DFT results

CsCe2AgS5 (I4/mcm, No. 140) by r²SCAN+SOC → valence-band spin splitting 0.00 meV, valence-band spin-splitting constant 0.00 eV Å, SOC-induced conduction-band spin splitting 0.00 meV, spin-splitting parameter α of the conduction band 0.00 eV Å